Computed values

crystal & symmetry & method & spectral width of the hyperbolic regime [eV] & ⟨ε2^inter⟩ (800–2500 nm) \\
\hline
Ca2Ni4GaSi3 & P-4m2 & DFT-r2SCAN & 0.00 & 35 \\
Ta6Mo & I4/mmm & DFT-r2SCAN & 0.00 & 19 \\
Ni5Ga2Sb & I4/mmm & DFT-r2SCAN & 0.00 & 56 \\
Ni4Zn3Ga & Pmma & DFT-r2SCAN & 0.00 & 27 \\
Ca3Ni7B2 & R-3m & DFT-r2SCAN & 0.00 & 49 \\
Ba3ScTi2O9 & P-3m1 & DFT-r2SCAN & 0.00 & 0.87 \\
Mn2Hg5 & P4/mbm & DFT-r2SCAN & 0.00 & 55 \\
Sc2ZrIr & Pnma & DFT-r2SCAN & 0.00 & 35 \\
Mg6PtAu5 & Immm & DFT-r2SCAN & 0.00 & 25 \\
Mg2In7 & P-31m & DFT-r2SCAN & 0.00 & 85 \\
BaZn2Al2 & I4/mmm & DFT-r2SCAN & 0.00 & 20 \\
Ni2Al9 & P21/c & DFT-r2SCAN & 0.00 & 68 \\
HfZrRhZn & P4mm & DFT-r2SCAN & 0.00 & 38 \\
ZrMnAs2 & P4/nmm & DFT-r2SCAN & 0.00 & 36 \\
Hf2PdPt & Amm2 & DFT-r2SCAN & 0.00 & 41 \\
Ca2IrAgC & P4/mmm & DFT-r2SCAN & 0.00 & 18 \\
Ba2Ag7Ga2 & C2/m & DFT-r2SCAN & 0.00 & 46 \\
NbRhAl & P6_3/mmc & DFT-r2SCAN & 0.00 & 42 \\
Y3Cu2 & Cmmm & DFT-r2SCAN & 0.00 & 40 \\
Mg3Zn8In & P3m1 & DFT-r2SCAN & 0.00 & 96 \\
ordered Ta0.75Nb0.25Mo2 & Immm & DFT-r2SCAN & 0.00 & 38 \\
Au2Sb3 & R-3m & DFT-r2SCAN & 0.00 & 50 \\
Sr2Pd4Ga3Si & P-4m2 & DFT-r2SCAN & 0.00 & 42 \\
Sc4AuZn3 & P4/mmm & DFT-r2SCAN & 0.00 & 21 \\
Ni2Rh4Sn2B & I4/mmm & DFT-r2SCAN & 0.00 & 55 \\
CoNi2 & Immm & DFT-r2SCAN & 0.00 & 47 \\
SrScGa4 & P6/mmm & DFT-r2SCAN & 0.24 & 21 \\
Hf5N4 & R-3m & DFT-r2SCAN & 0.00 & 57 \\
V2Ru3Pd3 & Pmmm & DFT-r2SCAN & 0.00 & 75 \\
Ca3Zn2In & Cmmm & DFT-r2SCAN & 0.00 & 16 \\
SrIr2Zn3 & P6/mmm & DFT-r2SCAN & 0.29 & 27 \\
Pt8In2As & P4/mmm & DFT-r2SCAN & 0.00 & 38 \\